We ran r2SCAN on monoclinic Pd2PbBi [Cm, monoclinic] and found that its ω_p is 4.05 eV, its root mean square (RMS) electron velocity on the Fermi surface is 6.23 ×10⁵ m/s, its figure of merit ρ_0λ is 20.0 ×10⁻¹⁶ Ω m², its minimum plasma frequency is 3.37 eV, its Drude plasma energy (maximum over directions) is 4.51 eV and its resistivity–mean free path product along the best axis is 17.1 ×10⁻¹⁶ Ω m². We ran r2SCAN on tetragonal Ca2Pt3CuSi4 [P-4m2, tetragonal] and found that its ω_p is 4.86 eV, its root mean square (RMS) electron velocity on the Fermi surface is 6.43 ×10⁵ m/s, its figure of merit ρ_0λ is 13.8 ×10⁻¹⁶ Ω m², its minimum plasma frequency is 2.79 eV, its Drude plasma energy (maximum over directions) is 5.62 eV and its resistivity–mean free path product along the best axis is 10.4 ×10⁻¹⁶ Ω m². When Cu2Zn6Al [C2/m] is calculated with r2SCAN, the ω_p is 8.11 eV, the root mean square (RMS) electron velocity on the Fermi surface is 11.1 ×10⁵ m/s, the figure of merit ρ_0λ is 8.94 ×10⁻¹⁶ Ω m², the minimum plasma frequency is 7.50 eV, the Drude plasma energy (maximum over directions) is 9.07 eV and the resistivity–mean free path product along the best axis is 7.37 ×10⁻¹⁶ Ω m². When orthorhombic Zr2Rh3Pd3 [Pmmm, orthorhombic] is calculated with r2SCAN, the ω_p is 4.62 eV, the root mean square (RMS) electron velocity on the Fermi surface is 4.17 ×10⁵ m/s, the figure of merit ρ_0λ is 10.8 ×10⁻¹⁶ Ω m², the minimum plasma frequency is 4.17 eV, the Drude plasma energy (maximum over directions) is 5.02 eV and the resistivity–mean free path product along the best axis is 8.81 ×10⁻¹⁶ Ω m². We ran r2SCAN on hexagonal Ti4C2BiAs [P-6m2, hexagonal] and found that its ω_p is 3.84 eV, its root mean square (RMS) electron velocity on the Fermi surface is 4.07 ×10⁵ m/s, its figure of merit ρ_0λ is 14.1 ×10⁻¹⁶ Ω m², its minimum plasma frequency is 1.94 eV, its Drude plasma energy (maximum over directions) is 4.50 eV and its resistivity–mean free path product along the best axis is 10.4 ×10⁻¹⁶ Ω m². We ran r2SCAN on Hf6C2ON3 [C2/m] and found that its ω_p is 5.09 eV, its root mean square (RMS) electron velocity on the Fermi surface is 7.42 ×10⁵ m/s, its figure of merit ρ_0λ is 15.1 ×10⁻¹⁶ Ω m², its minimum plasma frequency is 4.22 eV, its Drude plasma energy (maximum over directions) is 6.31 eV and its resistivity–mean free path product along the best axis is 10.1 ×10⁻¹⁶ Ω m². When monoclinic La2Ru2Ge [C2/c, monoclinic] is calculated with r2SCAN, the ω_p is 1.48 eV, the root mean square (RMS) electron velocity on the Fermi surface is 2.36 ×10⁵ m/s, the figure of merit ρ_0λ is 60.2 ×10⁻¹⁶ Ω m², the minimum plasma frequency is 1.42 eV, the Drude plasma energy (maximum over directions) is 1.55 eV and the resistivity–mean free path product along the best axis is 53.3 ×10⁻¹⁶ Ω m². We ran r2SCAN on tetragonal TiNb2In [P4/mmm, tetragonal] and found that its ω_p is 4.23 eV, its root mean square (RMS) electron velocity on the Fermi surface is 3.42 ×10⁵ m/s, its figure of merit ρ_0λ is 10.5 ×10⁻¹⁶ Ω m², its minimum plasma frequency is 3.42 eV, its Drude plasma energy (maximum over directions) is 4.59 eV and its resistivity–mean free path product along the best axis is 9.39 ×10⁻¹⁶ Ω m². When AgAu5In [C2/c] is calculated with r2SCAN, the ω_p is 6.12 eV, the root mean square (RMS) electron velocity on the Fermi surface is 9.46 ×10⁵ m/s, the figure of merit ρ_0λ is 13.1 ×10⁻¹⁶ Ω m², the minimum plasma frequency is 5.70 eV, the Drude plasma energy (maximum over directions) is 6.46 eV and the resistivity–mean free path product along the best axis is 11.4 ×10⁻¹⁶ Ω m². We ran r2SCAN on tetragonal BaAl2Ge2 [I4/mmm, tetragonal] and found that its ω_p is 2.04 eV, its root mean square (RMS) electron velocity on the Fermi surface is 4.41 ×10⁵ m/s, its figure of merit ρ_0λ is 59.1 ×10⁻¹⁶ Ω m², its minimum plasma frequency is 1.87 eV, its Drude plasma energy (maximum over directions) is 2.12 eV and its resistivity–mean free path product along the best axis is 57.9 ×10⁻¹⁶ Ω m². We ran r2SCAN on monoclinic Cu2InSeS2 [Cc, monoclinic] and found that its ω_p is 2.55 eV, its root mean square (RMS) electron velocity on the Fermi surface is 3.33 ×10⁵ m/s, its figure of merit ρ_0λ is 26.9 ×10⁻¹⁶ Ω m², its minimum plasma frequency is 2.22 eV, its Drude plasma energy (maximum over directions) is 3.01 eV and its resistivity–mean free path product along the best axis is 19.5 ×10⁻¹⁶ Ω m². When monoclinic ordered Ba0.5Sr0.5Sb [Cm, monoclinic] is calculated with r2SCAN+rVV10, the ω_p is 1.02 eV, the root mean square (RMS) electron velocity on the Fermi surface is 3.47 ×10⁵ m/s, the figure of merit ρ_0λ is 184 ×10⁻¹⁶ Ω m², the minimum plasma frequency is 0.65 eV, the Drude plasma energy (maximum over directions) is 1.25 eV and the resistivity–mean free path product along the best axis is 140 ×10⁻¹⁶ Ω m². When rhombohedral YSc2MgGa4 [R-3m, rhombohedral] is calculated with r2SCAN, the ω_p is 4.30 eV, the root mean square (RMS) electron velocity on the Fermi surface is 5.31 ×10⁵ m/s, the figure of merit ρ_0λ is 14.9 ×10⁻¹⁶ Ω m², the minimum plasma frequency is 4.13 eV, the Drude plasma energy (maximum over directions) is 4.63 eV and the resistivity–mean free path product along the best axis is 12.8 ×10⁻¹⁶ Ω m². We ran r2SCAN on rhombohedral Zr3Co7Ni2 [R-3m, rhombohedral] and found that its ω_p is 2.91 eV, its root mean square (RMS) electron velocity on the Fermi surface is 2.88 ×10⁵ m/s, its figure of merit ρ_0λ is 18.2 ×10⁻¹⁶ Ω m², its minimum plasma frequency is 2.82 eV, its Drude plasma energy (maximum over directions) is 2.96 eV and its resistivity–mean free path product along the best axis is 16.6 ×10⁻¹⁶ Ω m². When WAlSi [P3212] is calculated with r2SCAN, the ω_p is 3.17 eV, the root mean square (RMS) electron velocity on the Fermi surface is 3.28 ×10⁵ m/s, the figure of merit ρ_0λ is 18.0 ×10⁻¹⁶ Ω m², the minimum plasma frequency is 2.58 eV, the Drude plasma energy (maximum over directions) is 4.10 eV and the resistivity–mean free path product along the best axis is 12.0 ×10⁻¹⁶ Ω m². We ran r2SCAN on trigonal Y2ZrIr3 [P-3m1, trigonal] and found that its ω_p is 5.08 eV, its root mean square (RMS) electron velocity on the Fermi surface is 5.89 ×10⁵ m/s, its figure of merit ρ_0λ is 12.0 ×10⁻¹⁶ Ω m², its minimum plasma frequency is 5.02 eV, its Drude plasma energy (maximum over directions) is 5.11 eV and its resistivity–mean free path product along the best axis is 11.8 ×10⁻¹⁶ Ω m².